{"compound": "Y3Ge6N11", "space_group": "P4bm", "method": "r2SCAN", "calculated hydrostatic deformation potential of the lowest direct gap (dE/d ln V) [eV]": -1.80, "incompressibility K [GPa]": 89.4}
{"compound": "film of WC-type MoP(10-10) on cubic Ge(100)", "method": "r²SCAN+rVV10", "remark": "this method failed a lab check: work of separation", "interfacial work of separation [J/m²]": 1.60}